Within AMSET without the carriers' screening of phonons (r²SCAN's bands fitted to HSE06's, with spin-orbit coupling), K4U5O21Te2 (P-1, no. 2) is found to have a share of polar phonons in the pure crystal's scattering of electrons at 900 K of 98 %, a ratio of the best axis's peak power factor with electrons at 900 K by AMSET to the worst axis's at that doping of 40.9, a peak power factor with electrons at 900 K by AMSET along the best axis of 0.2 μW/(cm K²), a conductivity with 10¹⁹ electrons per cm³ at 900 K by AMSET of 0.00 S/cm and a mobility with 10¹⁹ electrons per cm³ at 900 K by AMSET of 0.0 cm²/(V s).